{"compound": "CaSc2HfO6", "space_group": "R3, #146", "method": "r²SCAN", "E_f [eV per atom]": -3.71}
{"compound": "KCeF4", "space_group": "Pnma, #62", "method": "r²SCAN+U and HSE06", "wavenumber ν̃ of the most intense IR line [cm^-1]": 174, "intensity of the strongest IR band [km/mol]": 481, "combined IR intensity of all vibrational modes [km/mol]": 1519, "highest infrared-active longitudinal optical mode frequency [cm^-1]": 425}
{"compound": "Sr9Te2Se", "space_group": "C2/m, #12", "method": "r²SCAN+SOC", "mean density of states in a window of roughly ±0.4 eV centred on EF [states/eV per atom]": 0.814}
{"compound": "α-magnesium chloride", "system": "two-dimensional crystal, layer number N = 1", "method": "rev-vdW-DF2", "cleaving energy [J/m^2]": 0.19}
{"compound": "CuMnVO4", "space_group": "Cmcm, #63", "method": "r²SCAN+U", "dE_g/dP [meV/GPa]": 5.2, "calculated band-gap deformation potential dE_g/d ln V [eV]": -0.63, "calculated aV (lowest direct gap) [eV]": -0.95, "logarithmic derivative of the magnetic moment with respect to volume": 0.11, "bulk modulus −V(∂P/∂V) [GPa]": 120}
{"compound": "beta-ZrSi", "space_group": "Cmcm", "method": "r²SCAN", "dimensionless electron–phonon coupling (EPC) strength λ": 0.17, "percentage of the electron-phonon coupling constant λ from the three lowest branches [%]": 33, "superconducting Tc [K]": 0.00, "Tc (anisotropic) [K]": 0.00, "phonon-enhanced Sommerfeld coefficient [mJ/(K² mol of formula units)]": 1.3, "total DOS at the Fermi level (both spins) [per eV per atom]": 0.24}
{"compound": "amorphous Al0.69Si0.26B0.05O1.63", "method": "r²SCAN+rVV10", "remark": "a learned potential made the glass", "constant-volume specific heat (harmonic approximation, 100 K) [J g⁻¹ K⁻¹]": 0.238, "constant-volume specific heat (harmonic approximation, 150 K) [J g⁻¹ K⁻¹]": 0.406, "constant-volume specific heat (harmonic approximation, 200 K) [J g⁻¹ K⁻¹]": 0.553, "constant-volume specific heat (harmonic approximation, 250 K) [J g⁻¹ K⁻¹]": 0.675, "constant-volume specific heat (harmonic approximation, 300 K) [J g⁻¹ K⁻¹]": 0.775, "constant-volume specific heat (harmonic approximation, 400 K) [J g⁻¹ K⁻¹]": 0.919}
{"compound": "LiZn2AlO4", "space_group": "I-42m, #121", "method": "r²SCAN", "a [Å]": 4.483, "cell parameter along the c axis [Å]": 8.678, "ρ_calc [g/cc]": 4.356, "mean nearest-neighbour distance [Å]": 1.848}